{"compound": "Ti2W2AlC3(10-12)", "space_group": "P6_3/mmc", "method": "r2SCAN", "workfunction [eV]": 4.05}
{"compound": "VCr2Mn3(101)", "space_group": "P4/mmm", "system": "film 8.0 angstroms in thickness", "method": "r2SCAN+rVV10", "workfunction [eV]": 4.19}
{"compound": "Tb2BiO2(001)", "space_group": "I4/mmm", "system": "terminated by half a layer of Bi over Tb", "method": "r2SCAN", "workfunction [eV]": 5.35}
{"compound": "Hf2C(110)", "space_group": "Fd-3m", "system": "film 8.1 angstroms in thickness", "method": "r2SCAN+SOC", "workfunction [eV]": 3.41}
{"compound": "ZrPd5(110)", "space_group": "Cmmm", "system": "terminated by half a layer of Pd over Pd, Pd and Zr", "method": "r2SCAN", "workfunction [eV]": 4.60}
{"compound": "dyscrasite (Ag3Sb)", "space_group": "Pmm2", "system": "(010) face, terminated by AgSb over 2 Ag", "method": "r2SCAN", "workfunction [eV]": 4.36}
{"compound": "Hf5ZrCo4(110)", "space_group": "P4/mmm", "system": "film 8.9 angstroms in thickness", "method": "PBEsol", "workfunction [eV]": 3.90}
{"compound": "Ti3Fe2Ga3(10-10)", "space_group": "P-62m", "system": "terminated by Ga over Fe", "method": "r2SCAN", "workfunction [eV]": 4.57}
{"compound": "Ga4Al5(110)", "space_group": "Cmmm", "system": "terminated by GaAl2 over GaAl2", "method": "r2SCAN", "workfunction [eV]": 4.08}
{"compound": "ScPo (scandium polonide)", "space_group": "R-3m", "system": "(01-15) face", "method": "r2SCAN", "workfunction [eV]": 2.99}
{"compound": "Ta4Mn3Os(111)", "space_group": "Pmmm", "system": "non-spin-polarized", "method": "r2SCAN", "workfunction [eV]": 4.22}
{"compound": "NbPt5Si2(101)", "space_group": "P4/mcc", "method": "r2SCAN+rVV10", "workfunction [eV]": 4.98}
{"compound": "Ti9O2N4(10-13)", "space_group": "P-3c1", "method": "r2SCAN", "workfunction [eV]": 3.19}
{"compound": "BaNiIn(001)", "space_group": "C2/m", "system": "terminated by Ba over In", "method": "r2SCAN", "workfunction [eV]": 2.26}
{"compound": "Nb2WMo6(100)", "space_group": "C2/m", "system": "film 12.1 angstroms in thickness", "method": "PBEsol", "workfunction [eV]": 4.03}
{"compound": "La2Tm3Ru2", "space_group": "P-1", "system": "(2-10) surface", "method": "PBEsol", "workfunction [eV]": 3.03}
{"compound": "V2Te3", "system": "Bi substituting for Te (site 1 of 3) in a sheet, 5.56% Bi", "method": "optB88-vdW", "workfunction [eV]": 4.64}
{"compound": "Ti5Fe2Ru8Sn2Si3(11-26)", "space_group": "R-3m", "method": "r2SCAN+rVV10", "workfunction [eV]": 4.24}
{"compound": "Mn3Al10(10-10)", "space_group": "P6_3/mmc", "system": "terminated by 2 Al over 2 Al and Mn", "method": "r2SCAN", "workfunction [eV]": 4.52}
{"compound": "Ti5Si3B(10-10)", "space_group": "P6_3/mcm", "system": "terminated by Si over Ti", "method": "r2SCAN", "workfunction [eV]": 4.64}
{"compound": "LiAg2F4", "space_group": "Fddd", "system": "(010) surface", "method": "r2SCAN", "workfunction [eV]": 6.47}
{"compound": "Nb2B(103)", "space_group": "I4/mcm", "method": "r2SCAN", "workfunction [eV]": 3.98}
{"compound": "MgNbRu2(001)", "space_group": "P4/mmm", "system": "terminated by Mg over Ru", "method": "r2SCAN", "workfunction [eV]": 3.19}
{"compound": "TaNiS5(041)", "space_group": "Cmcm", "system": "terminated by S over S, NiS (out of NiS2), TaS, S and S", "method": "r2SCAN+rVV10", "workfunction [eV]": 6.22}